Simulation summary

At the LDA level, Li$_{2}$ZnGe in F$\bar{4}$3m shows a calculated energy band gap of 0.00 eV.
According to r2SCAN+rVV10, PbHgF$_{3}$ in I4/mmm has a volume of 16.6 Å³/atom.
According to HSE06, SrCa$_{2}$MgSi$_{2}$ in Pmc2$_{1}$ has a calculated energy band gap of 0.60 eV.
According to r2SCAN+rVV10, Pb$_{6}$Te$_{5}$I$_{2}$ in C2/m has a density of 7.45 g/cm3, a formation energy with respect to competing phases of 15 meV/atom and an energy of cohesion of 3.15 eV atom⁻¹.
At the r2SCAN+rVV10 with independent particles and r2SCAN+rVV10's gap level, LiIn$_{2}$PS$_{2}$ in P$\bar{4}$m2 shows a high-frequency dielectric constant ε$_{∞}$ in the independent-particle approximation of 6.65 and a variation of the optical absorption onset with polarisation of 0.34 eV.
According to r2SCAN, AgInS2 in Pna21 has a r2SCAN electronic dielectric constant of 6.33.
At the r2SCAN+D4 level, Sb2OSeS in C2/m shows a minimum splitting between the top two valence bands near the VBM of 0.00 eV, a m$_{h}$* along the lightest direction of 0.65 m_0, a largest principal effective mass of holes of 2.38 m_0, an energy separation to the next band at the valence band maximum of 0.32 eV, a mean in-plane effective mass of holes m$_{h}$* of 1.84 m_0 and an energy separation between the CBM and the opposite-spin conduction band edge of 0.00 eV.
At the optB86b-vdW level, tetragonal tin monoxide shows a calculated difference between the minimum direct gap and the fundamental band gap of the freestanding monolayer of 0.12 eV, an ionisation energy of a free-standing layer of 5.60 eV, a vacuum level difference across the freestanding monolayer of 0.00 eV, a calculated band gap shift of the free-standing single layer relative to the bulk of 2.91 eV and a 2D magnetization M$_{2D}$ of a freestanding layer of 0 μB per nm².